We ran PBEsol on In3BP3Sb in P3m1 and found that its volume of the conventional unit cell (Z = 1) is 189.5 Å³.
We ran HSEsol on rhombohedral SnGeSi3 in R3m and found that its volume of the conventional unit cell (hexagonal axes) is 686.3 Å³ and its number of formula units Z is 6.
We ran r2SCAN on tetragonal gadolinium arsenate (GdAsO4) in P4/nbm and found that its volume of the conventional unit cell is 144.0 Å³, its number of atoms in the cell is 12 and its volume per atom is 12.00 Å³.
When orthorhombic tungsten sulfoselenide (WSeS) in Pnma is calculated with r2SCAN, the volume of the conventional unit cell is 247.3 Å³ and the number of formula units Z is 4.
We ran GAM on cubic CoNiAl2 in Fm-3m and found that its volume of the conventional unit cell (Z = 4) is 190.0 Å³.
We ran r2SCAN+rVV10 on tetragonal RbSn2Br5 in I4/mcm and found that its volume of the conventional unit cell is 1020 Å³, its number of formula units Z is 4 and its volume per atom is 31.86 Å³.
We ran AM05 on rhodochrosite (MnCO3) in R-3c and found that its volume of the conventional unit cell (hexagonal axes, 30 atoms) is 304.5 Å³ and its volume per atom is 10.15 Å³.
We ran r2SCAN on monoclinic PdSi31B16P16 in C2 and found that its volume of the conventional unit cell is 1951 Å³ and its number of atoms in the cell is 128.
When Ti2SiP3 in P-4m2 is calculated with r2SCAN, the volume of the conventional unit cell (Z = 1) is 85.98 Å³.
We ran r2SCAN on monoclinic Hf2ZrN4 in C2/m and found that its volume of the conventional unit cell is 186.3 Å³ and its number of atoms in the cell is 14.
We ran LDA on LuZnAl in Imma and found that its volume of the conventional unit cell (12 atoms) is 209.9 Å³.
When tetragonal Ba4Zn3In in I4/mmm is calculated with r2SCAN, the volume of the conventional unit cell is 565.4 Å³ and the number of formula units Z is 2.
We ran PET-OMat-S (machine-learned potential) on VNb2MoSi8 in P4/mmm and found that its volume of the conventional unit cell (Z = 1) is 168.4 Å³.
When monoclinic TlLa4AlTiTa4O20 in P21 is calculated with r2SCAN, the volume of the conventional unit cell (62 atoms) is 817.8 Å³.
When orthorhombic Tl4Mg2FeCl11 in Amm2 is calculated with r2SCAN+U+rVV10, the volume of the conventional unit cell is 959.8 Å³, the number of atoms in the cell is 36 and the volume per atom is 26.66 Å³.
When CdO in Pm-3n is calculated with PBEsol, the volume of the conventional unit cell (12 atoms) is 237.6 Å³ and the volume per atom is 19.80 Å³.
When monoclinic Ag2ZnSiSe2S2 in C2 is calculated with optPBE-vdW, the volume of the conventional unit cell is 372.8 Å³ and the number of formula units Z is 2.
When monoclinic Cd2Hg2SiGeSe8 in C2 is calculated with PBEsol, the volume of the conventional unit cell is 719.1 Å³, the number of formula units Z is 2 and the volume per atom is 25.68 Å³.
We ran r2SCAN on tetragonal LiOsWO6 in P42nm and found that its volume of the conventional unit cell is 195.5 Å³, its number of formula units Z is 2 and its volume per atom is 10.86 Å³.
When NaBaLaBr6 in P3 is calculated with PBEsol, the volume of the conventional unit cell (Z = 1) is 266.8 Å³ and the volume per atom is 29.64 Å³.
When triclinic MgAg4Bi2 in P-1 is calculated with r2SCAN+rVV10, the volume of the conventional unit cell is 1535 Å³, the number of formula units Z is 10 and the volume per atom is 21.93 Å³.
We ran MACE-MPA-0+D3(BJ) (machine-learned potential) on rhombohedral silicon phosphide (SiP) in R3m and found that its volume of the conventional unit cell (hexagonal axes) is 240.1 Å³, its number of atoms in the cell is 12 and its volume per atom is 20.01 Å³.
We ran PBEsol on tetragonal GdPd2P2 in I4/mmm and found that its volume of the conventional unit cell (10 atoms) is 161.9 Å³ and its volume per atom is 16.19 Å³.
When CaCd2P2 in P-3m1 is calculated with r2SCAN+rVV10, the volume of the conventional unit cell (5 atoms) is 110.5 Å³.